* C11b TaNi2(112) on top of cubic KZnF3(100): r2SCAN+rVV10 (remark: this method failed a lab check: work of separation) work of separation 2.42 J/m²
* hexagonal WS2(0001) on top of monoclinic La2Si2O7(011): r2SCAN+rVV10 work of separation 0.341 J/m², shortest distance across 3.15 Å, interface dipole 0.549 eV
* monoclinic Al2O3(100) on top of tetragonal InPS4(100): r2SCAN+rVV10 work of separation 0.21 J/m², shortest distance across 2.84 Å, interface dipole 0.43 eV
* R-3c InF3(10-14) on P21/c La2SiO5(10-1): r2SCAN+rVV10 work of separation 1.49 J/m², shortest distance across 2.12 Å, interface dipole 1.56 eV
* trigonal Mg3Sb2(0001) on top of low-temperature CrI3(0001): r2SCAN+rVV10 work of separation 0.426 J/m², shortest distance across 2.88 Å, interface dipole -1.46 eV
* B1 ErAs(100) on top of rhombohedral RbHoS2(0001): r2SCAN+rVV10 (remark: this method failed a lab check: work of separation) work of separation 0.25 J/m²
* cubic RbI(110) on top of orthorhombic Sr2PdO3(001): r2SCAN+rVV10 work of separation 0.295 J/m², shortest distance across 2.83 Å, interface dipole 0.303 eV
* CuZn(110) on a N-terminated ε-TaN-type TaN(11−21) substrate: r2SCAN+rVV10 work of separation 2.10 J/m², work of adhesion (at most twice the metal's surface energy) 2.10 J/m², contact angle 73 degrees, spacing 1.27 Å
* C2/m TaSb2(10-1) on Fm-3m Cu(110), fit 4: r2SCAN+rVV10 work of separation 1.90 J/m², shortest distance across 2.45 Å, contact potential 0.372 eV
* t-ZrO2(100) on top of rhombohedral ZnSnF6(01-12): r2SCAN+rVV10 work of separation 0.51 J/m², shortest distance across 2.24 Å, interface dipole -0.50 eV
* Al(111) on a NiGe(210) substrate: r2SCAN+rVV10 (remark: this method failed its lab check) work of separation 2.11 J/m², work of adhesion (at most twice the metal's surface energy) 2.06 J/m², contact angle 0 degrees
* cubic TiRu(110) on top of hexagonal MoTe2(0001): r2SCAN+rVV10 (remark: this method failed a lab check: work of separation) work of separation 1.62 J/m²